Simulation summary

HSE predicts that rhombohedral Ca₂Pd₃Sn₂ (No. 160) has a theoretical energy gap of 0.0 eV.

r²SCAN predicts that monoclinic SbB₃O₆ (No. 5) has a theoretical direct band gap of 4.97 eV and a theoretical band gap with SOC of 4.43 eV.

rSCAN predicts that orthorhombic Sr₂NiAgSi₆ (No. 38) has an electronic DOS in a window of about ±0.4 eV centered on the Fermi energy of 0.298 states/eV per atom.

DFT-LDA gives MoIrGe (F-43m) a formation energy per atom of -0.1 eV per atom.